Compound  Symmetry  Case  Method  Remark  Result
SrYAuTe2S  Cmcm  -  r²SCAN+rVV10 shifted to the HSE06 gap  -  theoretical absorption threshold measured from the band-gap energy 0.56 eV; direct absorption edge (α = 10 μm⁻¹) 2.47 eV; coefficient of direct absorption for 589 nm light 3.2 per μm; ideal PCE at 0.5 μm absorber thickness (direct transitions only) 17.9 %
SiAs4Se8  F-43m  Si_As defect, optimal growth conditions for forming the defect  r²SCAN+rVV10 with HSE06 band edges  -  formation energy (charge +1, Fermi level at VBM) 0.68 eV; formation energy (charge 0, Fermi level at VBM) 1.23 eV; formation energy (charge -1, Fermi level at VBM) 2.02 eV
Sc3Cu2  P4/mmm  -  DFT-r2SCAN  -  V/N 18.6 Å^3/atom
HfZr2IrAu2In3  Amm2  -  DFT-r2SCAN  -  real dielectric function ε1(633 nm) 6.6; Im(ε) at 633 nm 25
YGaTe3  Ama2  -  DFT-HSE06  -  theoretical band gap energy Eg of the free-standing monolayer 1.22 eV
Sc2Hf2N3  C2/m  -  DFT-r2SCAN  metallic, and in good metals electrons carry most of the heat  K/μ 1.55; speed of longitudinal sound waves 6.29 km/s; shear wave velocity 3.71 km/s; mean sound speed 4.11 km/s; TD 518 K; lower limit of lattice thermal conductivity 1.4 W m⁻¹ K⁻¹
Mg2BeCd3Te6  P3m1  -  DFT-r2SCAN  -  theoretical electronic band gap 1.63 eV
marcasite-type RuSb2  Pnnm  -  HSE06 with spin–orbit coupling  -  intrinsic thermopower at room temperature with a scattering rate proportional to the density of states 537 μV K⁻¹; intrinsic thermopower at 600 K with a scattering rate proportional to the density of states 227 μV K⁻¹; intrinsic thermopower at 900 K with a scattering rate proportional to the density of states 100 μV K⁻¹
ZrTiSe2Te2  P2/m  2D sheet, number of layers: 2  rVV10  -  energy of cleavage 0.44 J m-2
CaMg2N2  P-3m1  V_N defect, optimal growth conditions for forming the defect  r²SCAN with HSE06 band edges  -  energy of defect formation with the Fermi level at the gap centre 0.89 eV
InAl3PAs3  Pmm2  under 2 GPa  DFT-PBEsol  -  lowest optical phonon frequency at Γ (imaginary shown as negative) 53.11 1/cm
Gd6MnO12  R-3  -  DFT-r2SCAN  -  mass density 7.65 g/cc; cohesion energy 6.45 eV/atom; density of states at the Fermi level 0.293 per eV per atom
InPbClI2  Cmcm  2D sheet, number of layers: 3  rVV10  -  energy of cleavage 0.47 J m-2
NiCuAl  Imma  -  DFT-HSE06  -  theoretical electronic band gap 0.00 eV
K3MnF6  P2_1/c  -  r²SCAN+U  -  Mn local moment 3.30 μ_B
Mo2Zn  P-3m1  -  DFT-HSE06  -  elastic stiffness c13 121.4 GPa; elastic stiffness c33 383.4 GPa; elastic stiffness c44 71.31 GPa; ν_VRH 0.331; longitudinal acoustic velocity (polycrystalline average) 5.881 km/s; transverse wave speed cT in a polycrystalline solid 2.956 km/s